1. Fe6IrPd4Pt (space group P4/mmm): r2SCAN (remark: the magnetic order is undecided) magnetic moment 21.57 μB/formula unit
2. KSc3In2Se6 (space group Cmcm): r2SCAN+rVV10 net magnetic moment 0.00 μB per formula unit
3. CuInSnTe4 (space group I-4): r2SCAN+rVV10 net moment per formula unit 0.00 μB
4. GdFeO3 (space group Pnma): PBE+U (remark: in its own antiferromagnetic order) total magnetic moment 0.00 μB/formula unit
5. Ti3Co2In3 (space group P-62m): r2SCAN total magnetic moment per formula unit 0.00 μB
6. NaCuZrSe3 (space group Cmcm): r2SCAN net moment 0.00 μB/formula unit
7. K2CoF4 (space group C2/m): r2SCAN+U magnetic moment 0.00 μB/formula unit
8. TiRh3Ga2 (space group P4/nmm): r2SCAN-L net magnetic moment 0.00 μB/formula unit
9. KGeBr3 (space group P213): r2SCAN+rVV10 net magnetic moment 0.00 μB per formula unit
10. FePd4Zn (space group P4/mmm): r2SCAN total magnetic moment 0.00 μB/formula unit
11. Cs2NaTiCl6 (space group Fm-3m): PBEsol total magnetic moment per formula unit 1.0 μB
12. AlB2-type ZrB2: r2SCAN total magnetic moment 0.00 μB/formula unit
13. TeSeO4 (space group P21): r2SCAN+rVV10 total magnetic moment per formula unit 0.00 μB
14. Co3SnSi (space group Pmmm): r2SCAN net moment per formula unit 1.47 μB
15. MnSO4 (space group Cmcm): PBE+D3 (remark: D3 may have made this false; in its own antiferromagnetic order) total magnetic moment 0.00 μB/formula unit
16. Ga3AlO6 (space group R-3): r2SCAN total magnetic moment 0.00 μB/formula unit
17. Ta2OsB2 (space group P4/mnc): r2SCAN net magnetic moment 0.00 μB/formula unit
18. Sr6V5MoO18 (space group P-3m1): r2SCAN (remark: the magnetic order is undecided) magnetic moment per formula unit 0.51 μB
19. AgNiF3 (space group I4/mcm): r2SCAN net moment per formula unit 0.00 μB
20. FeCo (space group R-3m): PBEsol magnetic moment per formula unit 3.88 μB
21. PbCO3 (space group R-3c): HSE06 net moment 0.00 μB/formula unit
22. CrMn2Pd (space group Fm-3m): LDA (remark: doubtful) net magnetic moment 4.22 μB per formula unit
23. RaSc2F8 (space group C2/m): r2SCAN magnetic moment per formula unit 0.00 μB
24. ZrTi2VS8 (space group P2/m): LDA (remark: another spin order may be lower) M_tot per f.u. 0.65 Bohr magnetons
25. Cu2NiZr2F14 (space group C2/m): r2SCAN (remark: another spin order may be lower) net magnetic moment 1.99 μB/formula unit
26. rutile PtO2: r2SCAN+rVV10 total magnetic moment 0.00 μB/formula unit
27. Eu2Lu4Zn3Al3 (space group I4/mmm): r2SCAN magnetic moment 0.00 μB/formula unit
28. MgPtP2 (space group P-3m1): r2SCAN+rVV10 magnetic moment per formula unit 0.00 μB
29. BaCdO2 (space group Pnma): r2SCAN+rVV10 magnetic moment 0.00 μB per formula unit
30. Co5In6 (space group Immm): r2SCAN magnetic moment 0.00 μB per formula unit
31. ZnAlAsSe (space group R3m): r2SCANh net magnetic moment 0.00 μB per formula unit
32. ZnBe2Cl6 (space group I-42d): PBE magnetic moment 0.00 μB per formula unit